B4P3N in P-43m by DFT (PBE) → unit cell volume 81.71 Å³, number of atoms in the cell 8
monoclinic Co₂Pd₂Ni₅ in C2/m by hybrid DFT (HSE06) (remark: doubtful: the cell isn't fully relaxed) → unit cell volume 229.0 Å³, number of atoms in the cell 18